- MgRh2Zn in P4/mmm, #123: AM05 energy of formation -0.35 eV per atom
- La3SiSn in Cmmm, #65: r2SCAN elastic constant (C11) 107 GPa, elastic constant (C12) 41.8 GPa, elastic constant (C13) 27.8 GPa, elastic constant (C22) 76.4 GPa, elastic constant (C23) 35.1 GPa, elastic constant (C33) 87.8 GPa
- CoSn2Tb in P-1, #2: r2SCAN resistivity times mean free path along worst axis 82.2 ×10⁻¹⁶ Ω m²
- C8H32Mg2N2O24 in P-1, #2: r2SCAN+rVV10 quadrupole coupling size (Mg) 1.87 MHz, highest NQR line (Mg) 0.558 MHz
- Co5NiSc6 in Cmmm, #65: r2SCAN elastic constant (C44) 61.2 GPa, elastic constant (C55) 61.3 GPa, elastic constant (C66) 71.0 GPa
- C2Cr2N3Ti3 in I4mm, #107, P = 4 GPa: LDA density of states within about 0.2 eV of the Fermi level 0.513 states/eV per atom, spin polarisation near the Fermi level 7.56 %, largest spin moment on one atom 2.097 μB
- Al7CaCu5 in Imm2, #44: r2SCAN unscreened plasma energy of free electrons 5.23 eV, least unscreened plasma energy over polarisations 4.79 eV, lowest plasmon 15.78 eV, plasmonic quality −ε1/ε2 at 633 nm 0.08, sunlight absorbed by an opaque piece 34 %, daylight through a 10 nm film 13 %
- CeO6Ta2 in P4/mmm, #123: r2SCAN volume 13.8 Å³ per atom
- melt-quenched amorphous Si85B15 (at.%, mass density 2.456 g cm⁻³): r2SCAN+rVV10 (remark: a learned potential made the glass; this method failed its lab check; its conductivities tend to be low) Allen-Feldman thermal conductivity (100 K) 0.442 W/(m K), Allen-Feldman thermal conductivity (150 K) 0.585 W/(m K), Allen-Feldman thermal conductivity (200 K) 0.668 W/(m K), Allen-Feldman thermal conductivity (250 K) 0.717 W/(m K), Allen-Feldman thermal conductivity (400 K) 0.781 W/(m K), Allen-Feldman thermal conductivity (500 K) 0.798 W/(m K)
- As2Ga2In3Sb3 in R3m, #160: r2SCAN+SOC (remark: doubtful: it includes the strain energy of another functional's geometry) energy of formation -0.28 eV per atom
- CrF6Pb2 in P-1, #2: r2SCAN+U electron density of states mass 2.4 m_e, effective density of conduction states at 300 K 9.2e+19 per cm³, distance to the next conduction band of its spin 0.22 eV, hole density of states mass 21 m_e, effective density of valence states at 300 K 2.4e+21 per cm³, distance to the next valence band of its spin 0.52 eV
- CuIr2Sc4 in R-3m, #166: r2SCAN field gradient Vzz (Cu) -0.11 ×10²¹ V/m², field gradient's asymmetry (Cu) 0.00, quadrupole coupling size (Cu) 0.595 MHz, highest NQR line (Cu) 0.297 MHz